First-principles data

At the r2SCAN meta-GGA level, PuFeAl2 (Cmcm) shows an E_form of -0.33 eV/atom. According to MACE-MPA-0+D3(BJ) (machine-learned potential), Mg4Zn3O7 (R-3m) (R-3m chemical order, 29% hetero-pairs) has an E_form of -2.33 eV/atom. According to HSE06 hybrid DFT, La2S2Te (Immm) has an E_form of -2.22 eV/atom. At the PET-OMat-S (machine-learned potential) level, Cr4AgZnSe8 (F-43m) shows an E_form of -0.52 eV/atom.